First-principles data

Within r²SCAN, SrPu$_2$O$_6$ (P3$_1$12) is found to have a magnetic moment of 6.00 μB/formula unit.

Ni$_{14}$GaGe (P4/mmm) was studied in r²SCAN, where its magnetic moment per formula unit equals 8.19 μB.

Within r²SCAN+rVV10, K$_3$SnSb$_3$ (Cm) is found to have a magnetic moment of 0.00 μB/formula unit.

Pr3Mg2Pd6 (Im-3m) was studied in r²SCAN (remark: 4f moments left out), where its net magnetic moment equals 0.59 μB/formula unit.

B2 CoFe (Pm-3m) was studied in GGA-PBEsol, where its net moment per formula unit equals 4.48 μB.

Fe8Co2Si (C2/m) was studied in r²SCAN, where its total spin moment equals 24.35 μB/formula unit.

Within r²SCAN+U, CuFeF$_5$ (P-1) is found to have a M$_{tot}$ of 0.00 μB per formula unit.

NaTlCrO3 (Pna21, no. 33) was studied in r²SCAN (remark: another spin order may be lower), where its magnetic moment equals 2.00 μB/formula unit.

Within GGA-PBEsol, BaTe$_2$O$_6$ (Cmcm) is found to have a total magnetic moment per formula unit of 0.00 μB.

Fe2In2Th4GePO10 (P4mm) was studied in r²SCANh (remark: the magnetic order is undecided), where its magnetic moment equals 0.00 μB per formula unit.

HoIr$_2$Sn$_2$ (I4/mmm) was studied in PBEsol+U (remark: another spin order may be lower), where its net moment equals 3.80 μB/formula unit.

Within r²SCAN, YFe$_3$ (R-3m) is found to have a total magnetic moment of 6.47 μB/formula unit.

Within r²SCAN, FeCo$_4$Zn (Cmmm) is found to have a magnetic moment of 10.05 μB per formula unit.

HfNiGa (P-62m) was studied in r²SCAN, where its M$_{tot}$ per f.u. equals 0.00 μB.

Within r²SCAN, HgGeSiO$_5$ (C2/c) is found to have a net magnetic moment of 0.00 μB/formula unit.

Within r²SCAN, B2 RuAl is found to have a magnetic moment of 0.00 μB/formula unit.

Fe$_3$Pd (P4/mmm) was studied in r²SCAN, where its magnetic moment equals 9.1 μB/formula unit.

Within PBE+U, NaV$_4$O$_8$ (C2/m) is found to have a total spin moment of 1.00 μB/formula unit.

Lu$_5$Pd$_4$ (I4/mmm) was studied in r²SCAN, where its magnetic moment equals 0.00 μB/formula unit.

Within r²SCAN+U, YCoO$_3$ (P2$_1$/m) is found to have a net magnetic moment of 0.00 μB/formula unit.

Ti$_5$WO$_{13}$ (P-1) was studied in HSE, where its net moment per formula unit equals 0.00 μB.

Zn$_2$Fe$_2$Ir$_2$O$_9$ (P-3c1) was studied in r²SCAN (remark: another spin order may be lower), where its total spin moment equals 9.64 μB per formula unit.

Within PBE+U, Gd12Fe6Sn (Im-3) (remark: another spin order may be lower) is found to have a total spin moment of 80.45 μB per formula unit.

Pt$_3$Cd$_2$Ga (R-3m) was studied in r²SCAN, where its total magnetic moment per formula unit equals 0.00 μB.